Computed values

Ca3Cr3N5 in P-1 / r²SCAN / ΔE_hull: 110 meV per atom / atomization energy per atom: 4.61 eV atom⁻¹ / electronic DOS g(E_F): 0.23 per eV per atom / bare electronic specific heat coefficient γ: 5.8 mJ/(mol K²) / mass density: 3.93 g/cc